Computed values

InVO4 in Cmcm by HSE06 -> unit cell volume (24 atoms) 326.9 Å³
LuScVFe$_{3}$ in P6$_{3}$mc, hexagonal by r2SCAN -> unit cell volume (24 atoms) 381.1 Å³
HPbOI in C2/m, monoclinic by rVV10 -> unit cell volume (Z = 4) 355.9 Å³
SnZrGe$_{2}$ in P3m1, trigonal by PBE -> unit cell volume (4 atoms) 97.41 Å³
Li6LaSc in P4/mmm by PBEsol -> unit cell volume 178.2 Å³, number of atoms in the cell 8, volume per atom 22.27 Å³
I in Immm, orthorhombic by PBE -> unit cell volume (2 atoms) 102.4 Å³
Hf$_{4}$Nb$_{2}$Al$_{3}$C$_{3}$ in C2/c, monoclinic by r2SCAN -> unit cell volume 757.0 Å³, number of atoms in the cell 48
Ag3GeS4 in I-42m by r2SCAN -> unit cell volume 357.8 Å³, number of atoms in the cell 16
Ag$_{3}$BiSe$_{3}$ in R3c, rhombohedral by AM05 -> unit cell volume (hexagonal axes, 42 atoms) 966.1 Å³
Ba2CdHgS4 in Pmn21 by PBEsol -> unit cell volume 425.6 Å³, number of formula units Z 2
Ge$_{5}$SSe$_{4}$ in R$\bar{3}$m, rhombohedral by PBEsol -> unit cell volume (hexagonal axes) 629.9 Å³, number of formula units Z 3, volume per atom 21.00 Å³
rocksalt BaTe in Fm$\bar{3}$m, cubic by PBE0 -> unit cell volume (8 atoms) 349.8 Å³
Ba$_{2}$Sb in I4/mmm, tetragonal by PBE -> unit cell volume (12 atoms) 532.5 Å³
Tm$_{2}$O$_{2}$S in P$\bar{3}$m1, trigonal by r2SCAN -> unit cell volume 77.55 Å³, number of atoms in the cell 5, volume per atom 15.51 Å³
CaSmNiFeO$_{6}$ in R3, rhombohedral by r²SCAN+U -> unit cell volume (hexagonal axes, 30 atoms) 323.4 Å³, volume per atom 10.78 Å³
ordered PbZr$_{0.5}$Hf$_{0.5}$O$_{3}$ in R3m, rhombohedral by LDA -> unit cell volume (hexagonal axes, 30 atoms) 419.7 Å³
La$_{2}$Co$_{3}$Al$_{9}$ in C2/c, monoclinic by r2SCAN -> unit cell volume 930.2 Å³, number of atoms in the cell 56, volume per atom 16.61 Å³
MgZnCdSe$_{3}$ in P1, triclinic by PBEsol -> unit cell volume 305.0 Å³, number of formula units Z 2, volume per atom 25.42 Å³
ScGe2TaO6 in Amm2 by PET-MAD-S 1.6+D3(BJ) (machine-learned potential) -> unit cell volume 265.3 Å³, number of formula units Z 2, volume per atom 13.27 Å³
Sb$_{5}$As$_{3}$ in R3m, rhombohedral by PBE -> unit cell volume (hexagonal axes, 24 atoms) 681.0 Å³, volume per atom 28.37 Å³
Na$_{2}$GaIO$_{6}$ in R3, rhombohedral by r2SCAN -> unit cell volume (hexagonal axes, Z = 3) 362.4 Å³, volume per atom 12.08 Å³
Zn$_{5}$N$_{3}$ in P6$_{3}$/mmc, hexagonal by r2SCAN -> unit cell volume 211.2 Å³, number of atoms in the cell 16, volume per atom 13.20 Å³
ordered GaTe$_{0.5}$Se$_{0.5}$ in Fmmm, orthorhombic by PET-MAD-S 1.6 (machine-learned potential) -> unit cell volume (32 atoms) 855.9 Å³
AgAu6Zn2Al in P4/mmm by r²SCAN+rVV10 -> unit cell volume 161.7 Å³, number of formula units Z 1
HgAsAlSeTe₃ in P1 by rev-vdW-DF2 -> unit cell volume (7 atoms) 223.3 Å³, volume per atom 31.90 Å³
Pt$_{2}$RhS$_{4}$ in Imma, orthorhombic by r2SCAN -> unit cell volume 490.3 Å³, number of formula units Z 4
B$_{2}$AsP in Pmc2$_{1}$, orthorhombic by r2SCAN -> unit cell volume (Z = 2) 101.0 Å³
Cs$_{3}$Pb$_{2}$Br$_{2}$Cl$_{5}$ in I4/mmm, tetragonal by r²SCAN+rVV10 -> unit cell volume 909.8 Å³, number of formula units Z 2
Ti$_{2}$HfZn in I4/mmm, tetragonal by r2SCAN -> unit cell volume (Z = 2) 138.9 Å³
ordered Al$_{1.5}$Ga$_{0.5}$S$_{2}$Se in Cm, monoclinic by SevenNet-0 (machine-learned potential) -> unit cell volume (20 atoms) 515.6 Å³
SrCuSF in P4/nmm, tetragonal by r2SCAN -> unit cell volume (8 atoms) 133.8 Å³
NaSn4Se5 in I4/m by r²SCAN+rVV10 -> unit cell volume (Z = 2) 515.4 Å³